DFT results

Task: estimate the DFT-HSE06 result for tetragonal Ag₂MgSnS₄ (001) [P4̄2m, tetragonal] (terminated by a half-occupied layer of Ag, with 2 S beneath, from the bulk band edges).
Answer: surface electron affinity 4.2 eV

Task: estimate the DFT-r2SCAN result for tetragonal ordered LaCoSn₀.₅Si₀.₅ [P4mm, tetragonal].
Answer: lanthanum 5d density of states at the Fermi energy per eV per lanthanum atom 0.49, lanthanum 4f density of states at the Fermi energy per eV per lanthanum atom 0.075, cobalt 3d density of states at the Fermi energy per eV per cobalt atom 0.67, tin 5s density of states at the Fermi energy per eV per tin atom 0.009, tin 5p density of states at the Fermi energy per eV per tin atom 0.27 and silicon 3p density of states at the Fermi energy per eV per silicon atom 0.32

Task: estimate the r²SCAN+U result for tetragonal Sr₂NbVO₆ [I4/m, tetragonal].
Answer: total magnetic moment per atom 0.0 μB/atom

Task: estimate the DFT-r2SCAN result for CuAu2ZnGa [P21/m].
Answer: ΔEf -0.1 eV/atom

Task: estimate the DFT-r2SCAN result for tetragonal Y₂Pt₂In [P4/mbm, tetragonal].
Answer: nearest-neighbour Pt–Pt distance 2.85 angstrom, distance between the nearest yttrium and platinum atoms 2.85 angstrom and distance between the nearest platinum and indium atoms 3.02 angstrom

Q: What does r²SCAN+U give for orthorhombic MgW₂O₆ (100) [Pmn2₁, orthorhombic] (terminated by 2 O, with 2 W beneath and, on the other side, MgO₂-terminated, with 2 O beneath)?
A: The average surface energy is 1.09 J m-2, the position of filled surface states above the valence band edge is 0.61 eV and the mean tensile surface stress τ (in-plane average) is -0.5 N/m.

Q: What does DFT-PBEsol give for ZnV2O6 [C2] (remark: doubtful)?
A: The length of lattice vector a is 9.893 angstrom and the longest Zn bond length in the first coordination shell is 1.955 angstrom.

Q: What does TM give for tetragonal AgPd [I4₁/amd, tetragonal]?
A: The mean atomic volume is 16 Å^3/atom.

Task: estimate the DFT-r2SCAN result for rhombohedral ordered Mg₀.₅Cd₀.₅O [R3m, rhombohedral] (under 2 GPa).
Answer: mean atomic volume 14 Å^3/atom

Task: estimate the DFT-r2SCAN result for monoclinic FeSeS [P2₁/c, monoclinic].
Answer: m*h (∥ [101̄]) 0.72 m₀, m*h,b 1.8 m₀ and m*h (∥ [101]) 2.3 m₀

Q: What does DFT-r2SCAN give for monoclinic Y₈In₂Ga [C2/m, monoclinic]?
A: The Ga 4s PDOS per atom integrated over occupied states is 1.2, the centroid of the occupied Ga 4s PDOS (EF = 0) is -6.38 eV, the Ga 4p PDOS per atom integrated over occupied states is 2.6 and the centroid of the occupied Ga 4p PDOS (EF = 0) is -1.76 eV.

Task: estimate the DFT-r2SCAN result for rhombohedral ZnInF₆ [R3̄, rhombohedral] (+3.6% shear, axes [0001] and [11̄00]).
Answer: electronic DOS in a window of about ±0.2 eV centered on the Fermi energy 0.857 states/eV per atom, strain-induced change in total energy 2.162 meV per atom and shear stress σs 1.413 GPa

Q: What does DFT-r2SCAN give for monoclinic LaCoCu [P2₁/c, monoclinic]?
A: The D(EF) is 0.73 per eV per atom.

Q: What does r²SCAN+rVV10 give for rhombohedral Sb₁₀S₃ [R3̄m, rhombohedral]?
A: The mean atomic volume is 28 Å^3/atom.

Q: What does r²SCAN+rVV10 give for Ca2MgCl6 [C2/m]?
A: The mean atomic volume is 26 Å^3/atom.

Q: What does DFT-PBEsol give for tetragonal Pt₂Pd₃ [I4/mmm, tetragonal] (+0.5% biaxial strain parallel to (110)) (remark: without LO-TO splitting)?
A: The highest-frequency Γ mode without LO–TO splitting is 210 cm^-1.